Formula & Symmetry & System & Functional & Result \\
\hline
Al4PAsSb2 (11-20) & P3m1 & 6.2 Å thick film & optB88-vdW & surface ionization potential (IP) 5.22 eV \\
CaVF5 & C2/c & - & r2SCAN+U & enthalpy of formation -3.65 eV per atom \\
BiScTe3 & R3m & temperature: 300 K & r2SCAN+rVV10 & median mean free path Λ of thermal energy carriers 35 nm; median group speed of heat-conducting phonon modes 1.5 km s⁻¹; κ-weighted median phonon relaxation time 22 ps \\
LaTiIr & P4/nmm & - & r2SCAN & intraband plasma frequency 4.31 eV; square root of the mean-square Fermi velocity 3.51 ×10⁵ m/s; ρλ 10.0 ×10⁻¹⁶ Ω m²; minimum unscreened plasma frequency 4.10 eV; ħω_p (max) 4.69 eV; resistivity × MFP along the best axis 8.56 ×10⁻¹⁶ Ω m² \\